Simulation summary

[DFT-r2SCAN] Ga4Co4Y3 (I-43m, no. 217): energy above the convex hull = 78 meV/atom, crystal binding energy relative to isolated atoms = 4.29 eV/atom, DOS at the Fermi level = 0.66 per eV per atom, band-structure Sommerfeld coefficient γ_band = 17.3 mJ/(mol K²), crystal density = 6.74 g/cm^3
[DFT-r2SCAN] NiMg11Y (C2/m, no. 12): energy above the convex hull = 36 meV/atom, crystal binding energy relative to isolated atoms = 2.15 eV/atom, DOS at the Fermi level = 0.53 per eV per atom, band-structure Sommerfeld coefficient γ_band = 16.4 mJ/(mol K²), crystal density = 2.43 g/cm^3
[DFT-r2SCAN] In2AuCu (Amm2, no. 38): energy above the convex hull = 116 meV/atom, crystal binding energy relative to isolated atoms = 3.15 eV/atom, DOS at the Fermi level = 0.31 per eV per atom, band-structure Sommerfeld coefficient γ_band = 2.92 mJ/(mol K²), crystal density = 10.46 g/cm^3, spin-orbit-corrected formation energy per atom = -0.125 eV/atom
[DFT-r2SCAN] AlAu6Cu5 (P2/m, no. 10): energy above the convex hull = 0.0 meV/atom, crystal binding energy relative to isolated atoms = 3.76 eV/atom, DOS at the Fermi level = 0.28 per eV per atom, band-structure Sommerfeld coefficient γ_band = 7.9 mJ/(mol K²), crystal density = 14.35 g/cm^3, spin-orbit-corrected formation energy per atom = -0.141 eV/atom
[DFT-r2SCAN] In3Ir2Y2 (C2/m, no. 12): energy above the convex hull = 17 meV/atom, crystal binding energy relative to isolated atoms = 4.95 eV/atom, DOS at the Fermi level = 0.46 per eV per atom, band-structure Sommerfeld coefficient γ_band = 7.49 mJ/(mol K²), crystal density = 9.91 g/cm^3, spin-orbit-corrected formation energy per atom = -0.704 eV/atom
[DFT-r2SCAN] AuMgO2 (Cmmm, no. 65): energy above the convex hull = 66 meV/atom, crystal binding energy relative to isolated atoms = 4.20 eV/atom, DOS at the Fermi level = 0.11 per eV per atom, band-structure Sommerfeld coefficient γ_band = 1.08 mJ/(mol K²), crystal density = 8.77 g/cm^3, spin-orbit-corrected formation energy per atom = -1.513 eV/atom
[r²SCAN+rVV10] Ca2Zr2BiSb (P4mm): energy above the convex hull = 56 meV/atom, crystal binding energy relative to isolated atoms = 4.45 eV/atom, DOS at the Fermi level = 0.27 per eV per atom, band-structure Sommerfeld coefficient γ_band = 3.78 mJ/(mol K²), crystal density = 6.08 g/cm^3, spin-orbit-corrected formation energy per atom = -0.814 eV/atom
[DFT-r2SCAN] Cu3PdCa2P4 (P-4m2, no. 115): energy above the convex hull = 95 meV/atom, crystal binding energy relative to isolated atoms = 4.01 eV/atom, DOS at the Fermi level = 0.37 per eV per atom, band-structure Sommerfeld coefficient γ_band = 8.7 mJ/(mol K²), crystal density = 5.17 g/cm^3
[DFT-r2SCAN] Ru2Zr2Sc (Cmcm, no. 63): energy above the convex hull = 26 meV/atom, crystal binding energy relative to isolated atoms = 6.17 eV/atom, DOS at the Fermi level = 0.41 per eV per atom, band-structure Sommerfeld coefficient γ_band = 4.85 mJ/(mol K²), crystal density = 7.82 g/cm^3
[DFT-r2SCAN] CoTa2Si2 (C2/m, no. 12): energy above the convex hull = 37 meV/atom, crystal binding energy relative to isolated atoms = 6.59 eV/atom, DOS at the Fermi level = 0.28 per eV per atom, band-structure Sommerfeld coefficient γ_band = 3.30 mJ/(mol K²), crystal density = 11.37 g/cm^3, spin-orbit-corrected formation energy per atom = -0.601 eV/atom
[DFT-r2SCAN] Rh3V (P63/mmc, no. 194): energy above the convex hull = 0.0 meV/atom, crystal binding energy relative to isolated atoms = 5.67 eV/atom, DOS at the Fermi level = 0.58 per eV per atom, band-structure Sommerfeld coefficient γ_band = 5.44 mJ/(mol K²), crystal density = 11.13 g/cm^3
[DFT-r2SCAN] Zn3Rh2MgSi2 (P3m1, no. 156): energy above the convex hull = 5 meV/atom, crystal binding energy relative to isolated atoms = 3.79 eV/atom, DOS at the Fermi level = 0.17 per eV per atom, band-structure Sommerfeld coefficient γ_band = 3.12 mJ/(mol K²), crystal density = 6.73 g/cm^3
[DFT-r2SCAN] Y4MgS5 (I4/m): energy above the convex hull = 55 meV/atom, crystal binding energy relative to isolated atoms = 5.40 eV/atom, DOS at the Fermi level = 0.34 per eV per atom, band-structure Sommerfeld coefficient γ_band = 7.9 mJ/(mol K²), crystal density = 4.37 g/cm^3
[DFT-r2SCAN] Cu7PtPd4 (P-3m1, no. 164): energy above the convex hull = 56 meV/atom, crystal binding energy relative to isolated atoms = 4.19 eV/atom, DOS at the Fermi level = 0.42 per eV per atom, band-structure Sommerfeld coefficient γ_band = 12.0 mJ/(mol K²), crystal density = 11.23 g/cm^3, spin-orbit-corrected formation energy per atom = -0.078 eV/atom
[DFT-r2SCAN] Ti2PtAl (P4/mmm): energy above the convex hull = 10 meV/atom, crystal binding energy relative to isolated atoms = 5.45 eV/atom, DOS at the Fermi level = 0.55 per eV per atom, band-structure Sommerfeld coefficient γ_band = 5.20 mJ/(mol K²), crystal density = 8.46 g/cm^3, spin-orbit-corrected formation energy per atom = -0.796 eV/atom
[r²SCAN+rVV10] Bi3InAg4Sr2 (P-4m2, no. 115): energy above the convex hull = 79 meV/atom, crystal binding energy relative to isolated atoms = 3.06 eV/atom, DOS at the Fermi level = 0.24 per eV per atom, band-structure Sommerfeld coefficient γ_band = 5.8 mJ/(mol K²), crystal density = 8.33 g/cm^3, spin-orbit-corrected formation energy per atom = -0.367 eV/atom